Calculated properties

Crystal	Space group	Case	Functional	Remark	Result	experimental value
GaIrCoTi	#216	-	r2SCAN meta-GGA	-	spectral reflectance R(λ) at 450 nm 52 %; spectral reflectance R(λ) at 550 nm 47 %; spectral reflectance R(λ) at 633 nm 44 %; spectral reflectance R(λ) at 650 nm 44 %	-
RhPtSe4	#10	-	r2SCAN+rVV10	-	unscreened Drude plasma frequency ħω_p 4.00 eV; minimum unscreened plasma energy over polarizations 3.22 eV; lowest plasmon energy ħω_pl 5.61 eV; solar absorptance αs (opaque) 48 %; visible light transmittance of a 10 nm film 22 %; hyperbolic spectral bandwidth Δ(ħω) 0.00 eV	-
CaLa2Se4	P2/m	-	r2SCAN+rVV10	-	specific heat capacity at constant volume cV (T = 298 K) 0.266 J/(g K)	-
NpIn2KCl6	#146	-	r2SCAN+rVV10 shifted to the HSE06 gap	-	long-wavelength index of refraction 1.82; high-frequency dielectric constant 3.31; 589 nm refractive index 1.86; optical birefringence (λ → ∞) 0.008; birefringence at a wavelength of 589 nm 0.013; νd 27	-
P63/mmc V2AlC(10-10) on Pbcn MgTe2O5(110)	-	-	r2SCAN+rVV10	this method failed a lab check: work of separation	ideal work of separation 1.58 J m-2	-
C2H6ClCuSe	P21/c	-	HSE06 hybrid DFT	-	calculated bandgap energy 4.1 eV	-
La2NiRhSn4	Amm2	-	r2SCAN meta-GGA	-	imaginary part of the dielectric constant due to interband transitions at 3 eV 13; imaginary part of the dielectric constant due to interband transitions at 5 eV 8.9	-
GaPtPd	#62	-	r2SCAN meta-GGA	-	Pd 4d contribution to N(EF) in states per eV per Pd atom 0.35; Pt 5d contribution to N(EF) in states per eV per Pt atom 0.35; Ga 4s contribution to N(EF) in states per eV per Ga atom 0.076; Ga 4p contribution to N(EF) in states per eV per Ga atom 0.33	-
MnLu2Se4 spinel	-	-	r2SCAN+rVV10	-	average volume per atom 26 Å³ per atom	-
Zn2Au2LaCa	#164	-	r2SCAN meta-GGA	-	worst-axis resistivity scaling figure of merit ρ0 × λ 19.4 ×10⁻¹⁶ Ω m²	-
CoGe2	#64	-	r2SCAN meta-GGA	-	C_abs/V of a small sphere in water (400–700 nm) 9.7 μm²/μm³; C_abs/V of a small sphere in water (700–1350 nm) 6.4 μm²/μm³	-
Ta5MgC6	#12	-	r2SCAN meta-GGA	-	Ta 5d contribution to N(EF) in states per eV per Ta atom 0.35; C 2p contribution to N(EF) in states per eV per C atom 0.14	-
Hf2Au2InGa	R3m	1 + 1 superlattice	r2SCAN meta-GGA	-	me* 0.39 m0	-
ZnEr2Ge3	#69	-	r2SCAN meta-GGA	-	bulk elastic modulus 47 GPa	-
PtNi3CaB	#191	-	r2SCAN meta-GGA	-	worst-axis resistivity scaling figure of merit ρ0 × λ 22.7 ×10⁻¹⁶ Ω m²	-
CaPd5	P6/mmm	-	r2SCAN meta-GGA	-	ħω_p 4.97 eV; √⟨v_F²⟩ 4.43 ×10⁵ m/s; ρ·λ 9.67 ×10⁻¹⁶ Ω m²; ωp,min 4.56 eV; maximum plasma energy ħω_p 5.69 eV; ρλ product along the best axis 6.78 ×10⁻¹⁶ Ω m²	-
AlIn3Rh4	#123	-	r2SCAN meta-GGA	-	spectral reflectance R(λ) at 450 nm 45 %; spectral reflectance R(λ) at 550 nm 48 %; spectral reflectance R(λ) at 633 nm 51 %; spectral reflectance R(λ) at 650 nm 52 %	-
Be2CdSe3	#43	-	r2SCAN with HSE06 band edges	-	p-type pinning energy E_pin(p) − E_VBM -0.41 eV; depth of the n-type pinning level below EC 0.92 eV	-
zinc blende LiI	-	-	r2SCAN+rVV10	-	modulus of elasticity in shear 5 GPa; Young modulus 15 GPa	LiI (NaCl structure, Fm-3m): shear modulus = 10.89 GPa (polycrystal, 298 K, Voigt-Reuss-Hill average of single-crystal constants, from single-crystal elastic constants), Young's modulus = 27.45 GPa (polycrystal, 298 K, Voigt-Reuss-Hill average of single-crystal constants, from single-crystal elastic constants)
Eu2BN2Br	R-3m	-	r2SCAN meta-GGA	-	hole effective density of states (Nv) at 300 K 2.5e+21 cm⁻³; energy offset ΔE to the next same-spin valence band 0.00 eV; energy offset to the valence-band maximum of the other spin channel 2.93 eV	-
Al3RhS6	#148	uniaxial strain ε = +0.8% along [0001]	HSE06 hybrid DFT	-	calculated Eg^dir 2.176 eV	-
GdH3	P63/mmc	-	DFT (PBEsol)	-	cell length a 3.680 Å; c 6.579 Å; ρ_calc 6.897 g/cm3; average nearest-neighbor distance ⟨dNN⟩ 2.074 Å; mean Gd–neighbor distance (11 nearest neighbors) 2.277 Å	a = 3.75, c = 6.69 Å (Na3As type); GdH3 (P-3c1): density = 6.57 g/cm³
Cu2MgIn2S5	Cm	-	AMSET without the carriers' screening of phonons (r2SCAN's bands fitted to HSE06's, with spin-orbit coupling)	-	AMSET-calculated hole mobility μh at 600 K 11 cm² V⁻¹ s⁻¹; p-type PF_max (AMSET, 600 K) 5.8 μW/(cm K²); S (AMSET, p = 10¹⁹ cm⁻³, T = 600 K) 402 μV/K; dimensionless figure of merit at 600 K, optimized over hole concentration, for an assumed phonon thermal conductivity 0.30; hole drift mobility along the second-best axis at T = 600 K from AMSET 5 cm² V⁻¹ s⁻¹; hole POP scattering rate at 600 K (undoped crystal) 158.4 per ps	-
Ho2O6S	#15	positive charge carriers (holes)	r2SCAN+SOC	-	thermopower at 900 K for a doping level of 1e+18 cm⁻³ 850 μV/K; thermopower at 900 K for a doping level of 1e+19 cm⁻³ 652 μV/K; thermopower at 900 K for a doping level of 1e+20 cm⁻³ 453 μV/K; thermopower at 900 K for a doping level of 1e+21 cm⁻³ 253 μV/K	-
Sn2Sc6CO	#225	-	r2SCAN meta-GGA	-	calculated electronic band gap Eg with SOC included 0.00 eV	-
TiNaKO3	#15	positive charge carriers (holes)	HSE06+SOC	-	thermopower at 600 K for a doping level of 1e+18 cm⁻³ 758 μV/K; thermopower at 600 K for a doping level of 1e+19 cm⁻³ 560 μV/K; thermopower at 600 K for a doping level of 1e+20 cm⁻³ 363 μV/K; thermopower at 600 K for a doping level of 1e+21 cm⁻³ 183 μV/K	-
AlSb	#216	antimony on the aluminum site, in the growth regime where the defect forms most readily	r2SCAN+rVV10 with HSE06 band edges	-	defect formation energy at the valence band maximum (q = -4) 9.12 eV	-
LiSr2Al(CN2)4	C2/c	-	r2SCAN shifted to the HSE06 gap	-	E_onset (direct absorption, α = 1/μm) 5.61 eV; calculated absorption onset relative to the band gap 0.78 eV; E_onset (direct absorption, α = 10/μm) 6.03 eV; α_direct at λ = 589 nm 0.00 per μm; ideal solar conversion efficiency of a 0.5 micron thick PV cell without phonon-assisted absorption 0.0 %	-
CuMg2Sc	#63	-	r2SCAN meta-GGA	-	perceptual lightness L* 86; color coordinate a* -1; CIE b* 11; colour coordinate C* (CIELAB) 11	-
K3Pb2US6	C2/m	-	HSE06 hybrid DFT	-	calculated direct gap Eg^dir 2.25 eV	-
Mn4GeS8	#166	-	r2SCAN meta-GGA	-	heat of formation -0.7 eV atom⁻¹	-
MgO2	Pa-3	interstitial H	r2SCAN with HSE06 band edges	further charges may be stable	zero-phonon line (ZPL) for electron capture at q = 0 3.93 eV; E_rel (e⁻ capture at q = 0) 1.09 eV; mean phonon energy of the q → q − 1 electron-capture transition with q = 0 76 meV; Huang–Rhys factor (lower bound) for electron capture in the 0 charge state 14.3; classical barrier for nonradiative electron capture in the 0 charge state 1.86 eV; emission peak energy for radiative electron capture in charge state 0 2.84 eV	-